With r2SCAN, we obtain for monoclinic Ba$_3$Ga$_2$Al$_4$ (space group C2/m, No. 12) (remark: metallic, and in good metals electrons carry most of the heat) a K/μ of 1.54, a P-wave velocity V$_P$ of 4.13 km/s, a shear sound velocity of 2.43 km/s, a mean acoustic wave velocity of 2.70 km/s, a θ$_{Debye}$ of 261 K and a minimum lattice thermal conductivity κ$_{min}$ of 0.53 W/(m K). Calculations on orthorhombic CaIrInSn (space group Cmc2$_1$, No. 36) with r2SCAN (remark: metallic, and in good metals electrons carry most of the heat) yield a K/μ of 2.05, a P-wave velocity V$_P$ of 3.94 km/s, a shear sound velocity of 2.14 km/s, a mean acoustic wave velocity of 2.39 km/s, a θ$_{Debye}$ of 253 K and a minimum lattice thermal conductivity κ$_{min}$ of 0.58 W/(m K). With r2SCAN, we obtain for rhombohedral Sc$_4$PdCuGa$_2$ (space group R$\bar{3}$m, No. 166) (remark: metallic, and in good metals electrons carry most of the heat) a K/μ of 2.55, a P-wave velocity V$_P$ of 5.14 km/s, a shear sound velocity of 2.61 km/s, a mean acoustic wave velocity of 2.92 km/s, a θ$_{Debye}$ of 331 K and a minimum lattice thermal conductivity κ$_{min}$ of 0.83 W/(m K). With r2SCAN+rVV10, we obtain for BaAu2SiSe4 (space group I222) a K/μ of 3.19, a P-wave velocity V$_P$ of 2.71 km/s, a shear sound velocity of 1.27 km/s, a mean acoustic wave velocity of 1.43 km/s, a θ$_{Debye}$ of 142 K and a minimum lattice thermal conductivity κ$_{min}$ of 0.32 W/(m K). Calculations on CaAu2Si (space group Cmcm) with r2SCAN (remark: metallic, and in good metals electrons carry most of the heat) yield a K/μ of 3.57, a P-wave velocity V$_P$ of 3.63 km/s, a shear sound velocity of 1.64 km/s, a mean acoustic wave velocity of 1.85 km/s, a θ$_{Debye}$ of 200 K and a minimum lattice thermal conductivity κ$_{min}$ of 0.51 W/(m K). Calculations on Mn2Ga3 (space group P-3m1) with r2SCAN (remark: metallic, and in good metals electrons carry most of the heat) yield a K/μ of 1.55, a P-wave velocity V$_P$ of 4.70 km/s, a shear sound velocity of 2.77 km/s, a mean acoustic wave velocity of 3.07 km/s, a θ$_{Debye}$ of 363 K and a minimum lattice thermal conductivity κ$_{min}$ of 0.90 W/(m K). Calculations on tetragonal BaCu$_4$SbP$_2$ (space group P4/mmm, No. 123) with r2SCAN (remark: metallic, and in good metals electrons carry most of the heat) yield a K/μ of 2.22, a P-wave velocity V$_P$ of 4.33 km/s, a shear sound velocity of 2.30 km/s, a mean acoustic wave velocity of 2.57 km/s, a θ$_{Debye}$ of 286 K and a minimum lattice thermal conductivity κ$_{min}$ of 0.70 W/(m K). With r2SCAN, we obtain for CsMn2P2 (space group I4/mmm) (remark: metallic, and in good metals electrons carry most of the heat) a K/μ of 1.32, a P-wave velocity V$_P$ of 3.86 km/s, a shear sound velocity of 2.37 km/s, a mean acoustic wave velocity of 2.61 km/s, a θ$_{Debye}$ of 269 K and a minimum lattice thermal conductivity κ$_{min}$ of 0.57 W/(m K). With r2SCAN, we obtain for hexagonal MnNb$_3$Se$_6$ (space group P6$_3$22, No. 182) (remark: metallic, and in good metals electrons carry most of the heat) a K/μ of 1.47, a P-wave velocity V$_P$ of 4.42 km/s, a shear sound velocity of 2.64 km/s, a mean acoustic wave velocity of 2.92 km/s, a θ$_{Debye}$ of 315 K and a minimum lattice thermal conductivity κ$_{min}$ of 0.71 W/(m K). Calculations on PuBr3-type DyCl$_3$ with r2SCAN+rVV10 yield a K/μ of 1.72, a P-wave velocity V$_P$ of 3.46 km/s, a shear sound velocity of 1.98 km/s, a mean acoustic wave velocity of 2.20 km/s, a θ$_{Debye}$ of 229 K and a minimum lattice thermal conductivity κ$_{min}$ of 0.50 W/(m K). Calculations on Sr2Ir4InSb3 (space group P-4m2) with r2SCAN (remark: metallic, and in good metals electrons carry most of the heat) yield a K/μ of 2.95, a P-wave velocity V$_P$ of 4.04 km/s, a shear sound velocity of 1.95 km/s, a mean acoustic wave velocity of 2.19 km/s, a θ$_{Debye}$ of 233 K and a minimum lattice thermal conductivity κ$_{min}$ of 0.56 W/(m K). With r2SCAN+rVV10, we obtain for orthorhombic In$_3$AsSe$_2$S (space group Pmn2$_1$, No. 31) a K/μ of 2.10, a P-wave velocity V$_P$ of 3.15 km/s, a shear sound velocity of 1.70 km/s, a mean acoustic wave velocity of 1.90 km/s, a θ$_{Debye}$ of 185 K and a minimum lattice thermal conductivity κ$_{min}$ of 0.39 W/(m K).